Simulation summary

ZnSnN2 (space group P3m1, no. 156) was studied in BLYP, where its volume of the conventional unit cell (Z = 1) equals 58.98 Å³.
C21H28Cl6O3 (space group P1) was studied in r2SCAN+rVV10, where its volume of the conventional unit cell (58 atoms) equals 567.8 Å³.
Within DFT-r2SCAN, Nb6GeSb (space group Pm-3, no. 200) is found to have a volume of the conventional unit cell of 142.0 Å³ and a number of formula units Z of 1.
perovskite KZnF3 was studied in DFT (LDA), where its volume of the conventional unit cell (5 atoms) equals 63.49 Å³ and its volume per atom equals 12.70 Å³.
Within MACE-MPA-0 (machine-learned potential), Na2ReSe4 (space group P-62m) (remark: doubtful: it relaxed to a cell whose proportions differ from the given one's by over 8%) is found to have a volume of the conventional unit cell (Z = 3) of 494.9 Å³.
cinnabar-type HgTe was studied in PET-MAD-S 1.6 (machine-learned potential), where its volume of the conventional unit cell (Z = 3) equals 199.9 Å³ and its volume per atom equals 33.31 Å³.
TaP (space group I41md, no. 109) was studied in DFT (LDA), where its volume of the conventional unit cell equals 121.5 Å³ and its number of formula units Z equals 4.
Within DFT-HSE06, ilmenite-type MnNiO3 is found to have a volume of the conventional unit cell (hexagonal axes, Z = 6) of 281.3 Å³.
alpha-SnO (space group P4/nmm, no. 129) was studied in B3LYP (remark: it relaxed far from the starting structure), where its volume of the conventional unit cell equals 99.56 Å³, its number of formula units Z equals 2 and its volume per atom equals 24.89 Å³.
Within DFT (LDA), InB2N2Sb (space group P3m1, no. 156) is found to have a volume of the conventional unit cell (Z = 1) of 82.95 Å³.
Within DFT-r2SCAN, Au2PdSn (space group P-6m2) is found to have a volume of the conventional unit cell of 83.03 Å³ and a number of atoms in the cell of 4.
Within DFT-r2SCAN, Zr4CO (space group P2/m, no. 10) is found to have a volume of the conventional unit cell (6 atoms) of 100.1 Å³.
α-GeTe (space group R3m) was studied in PET-OMAD-S (machine-learned potential), where its volume of the conventional unit cell (hexagonal axes) equals 156.5 Å³, its number of formula units Z equals 3 and its volume per atom equals 26.09 Å³.
ordered W0.5Mo0.5 (space group Cmmm, no. 65) was studied in DFT-r2SCAN, where its volume of the conventional unit cell (4 atoms) equals 63.12 Å³.
rock salt PbSe was studied in DFT-PBEsol, where its volume of the conventional unit cell equals 227.4 Å³ and its number of formula units Z equals 4.
Within DFT-PBEsol, ZnAlAsS (space group R3m, no. 160) is found to have a volume of the conventional unit cell (hexagonal axes) of 253.3 Å³ and a number of formula units Z of 3.
Ta2C (space group Fd-3m, no. 227) was studied in DFT-r2SCAN, where its volume of the conventional unit cell (48 atoms) equals 665.3 Å³.
Rb3Nd2TbO6 (space group C2/m) was studied in DFT-r2SCAN, where its volume of the conventional unit cell (Z = 2) equals 440.4 Å³.
orthorhombic CaTiO3 (space group Pnma) was studied in vdW-DF2, where its volume of the conventional unit cell (20 atoms) equals 237.2 Å³ and its volume per atom equals 11.86 Å³.
Within vdW-DF-C09, Li4SrPb3N4 (space group I-42m) is found to have a volume of the conventional unit cell of 419.0 Å³ and a number of atoms in the cell of 24.
Within DFT-PBE, H3BOF4 (space group Cc) is found to have a volume of the conventional unit cell (36 atoms) of 464.0 Å³.
Within HSE12s, ordered CuIn0.5Ga0.5 (space group P4/mmm, no. 123) is found to have a volume of the conventional unit cell (4 atoms) of 63.96 Å³.
Within DFT-r2SCAN, BaSrCa2 (space group P4/mmm) is found to have a volume of the conventional unit cell of 207.8 Å³, a number of formula units Z of 1 and a volume per atom of 51.96 Å³.
AlB4N5 (space group Imm2, no. 44) was studied in DFT-r2SCAN, where its volume of the conventional unit cell (20 atoms) equals 134.2 Å³.
Within DFT-PBE, rutile CrO2 is found to have a volume of the conventional unit cell of 57.85 Å³ and a number of atoms in the cell of 6.
BaSrSnPbO6 (space group F-43m) was studied in MACE-MPA-0 (machine-learned potential), where its volume of the conventional unit cell equals 607.5 Å³, its number of formula units Z equals 4 and its volume per atom equals 15.19 Å³.
Within DFT-r2SCAN, V6Mo5Ru (space group Immm) is found to have a volume of the conventional unit cell of 338.6 Å³ and a number of formula units Z of 2.
ordered W0.5Mo0.5N (space group P-3m1, no. 164) was studied in DFT-PBE, where its volume of the conventional unit cell (4 atoms) equals 40.57 Å³ and its volume per atom equals 10.14 Å³.
Within SevenNet-l3i5 (machine-learned potential), Sc6Ni2Ru3 (space group Immm, no. 71) is found to have a volume of the conventional unit cell of 392.3 Å³ and a number of formula units Z of 2.
K2Na2Mg3ZnP4 (space group Fmm2, no. 42) was studied in DFT-r2SCAN, where its volume of the conventional unit cell equals 1089 Å³ and its number of atoms in the cell equals 48.
Within DFT-r2SCAN, Rb2KAg9Au6 (space group Pnma, no. 62) is found to have a volume of the conventional unit cell of 1720 Å³ and a number of atoms in the cell of 72.
VPtAuSi3 (space group Pmc21, no. 26) was studied in DFT-PBE, where its volume of the conventional unit cell equals 178.6 Å³, its number of atoms in the cell equals 12 and its volume per atom equals 14.88 Å³.